r2SCAN with HSE06 band edges gives the Li(Sr) defect in Sr6Al7O16F (I-42d) (site 8d at 0.64 0.25 0.12, in the growth that favours it most) (remark: further charges may be stable) an E_form at the VBM (q = +1) of 2.11 eV, an E_form at the VBM (q = 0) of 1.91 eV and an E_form at the VBM (q = -1) of 4.04 eV. r2SCAN with HSE06 band edges predicts that N on O's site in CaTiSiO5 (C2/c) (site 8f at 0.1 0.21 0.62, in the growth that favours it most) (remark: further charges may be stable) has an E_form at the VBM (q = +3) of -2.67 eV, an E_form at the VBM (q = +2) of -1.50 eV, an E_form at the VBM (q = +1) of 0.55 eV, an E_form at the VBM (q = 0) of 2.62 eV and an E_form at the VBM (q = -1) of 4.61 eV. r2SCAN with HSE06 band edges gives the H(i) defect in MgPdPt2O6 (Cmmm) (in equilibrium with the phases into which the crystal would decompose) (remark: further charges may be stable) an E_form at the VBM (q = +1) of 0.47 eV. r2SCAN with HSE06 band edges gives the Ge(Zr) defect in scheelite-type zirconium germanate (in the growth that favours it most) (remark: further charges may be stable) an E_form at the VBM (q = +2) of 0.62 eV, an E_form at the VBM (q = 0) of 2.49 eV, an E_form at the VBM (q = -1) of 6.45 eV and an E_form at the VBM (q = -2) of 9.94 eV. r2SCAN with HSE06 band edges gives the Al(i) defect in dicalcium aluminate (Fmmm) (in the growth that favours it most) (remark: further charges may be stable) an E_form at the VBM (q = +3) of -8.11 eV and an E_form at the VBM (q = +1) of 0.59 eV. r2SCAN+rVV10 with HSE06 band edges predicts that the Al(Zn) defect in Cd4ZnTe5 (R3m) (in the growth that favours it most) has an E_form at the VBM (q = +1) of -0.81 eV, an E_form at the VBM (q = 0) of 0.75 eV and an E_form at the VBM (q = -1) of 3.00 eV. r2SCAN+rVV10 with HSE06 band edges predicts that F on Se's site in Ag2HgSnSe4 (Pmn21) (site 4b at 0.26 0.16 0.37, in the growth that favours it most) has an E_form at the VBM (q = +1) of 0.70 eV, an E_form at the VBM (q = 0) of 1.13 eV and an E_form at the VBM (q = -1) of 2.21 eV. r2SCAN with HSE06 band edges gives the As(i) defect in SrAs2O6 (P-31m) (in the growth that favours it most) an E_form at the VBM (q = -1) of 9.99 eV. r2SCAN+rVV10 with HSE06 band edges gives Sb vacancy in GeSb2Te4 (R3m) (site 3a at 0 0 0.57, in the growth that favours it most) (remark: Its formation energy is below zero at every Fermi level, so either the crystal takes up this defect in bulk, or a competing phase that would limit it isn't listed) an E_form at the VBM (q = 0) of -0.35 eV, an E_form at the VBM (q = -1) of -0.35 eV, an E_form at the VBM (q = -2) of -0.35 eV and an E_form at the VBM (q = -3) of -0.34 eV. r2SCAN with HSE06 band edges predicts that the H(i) defect in InGa3N4 (P3m1) (in the growth that favours it most) has an E_form at the VBM (q = +1) of 0.04 eV, an E_form at the VBM (q = 0) of 1.89 eV and an E_form at the VBM (q = -1) of 4.36 eV. r2SCAN with HSE06 band edges gives the H(i) defect in Sc3GaO6 (R-3) (in the growth that favours it most) an E_form at the VBM (q = +1) of -1.77 eV and an E_form at the VBM (q = -1) of 6.22 eV. r2SCAN with HSE06 band edges predicts that Ca on K's site in KBH4 (P42/nmc) (in equilibrium with the phases into which the crystal would decompose) (remark: further charges may be stable) has an E_form at the VBM (q = +1) of -3.41 eV and an E_form at the VBM (q = 0) of 2.43 eV.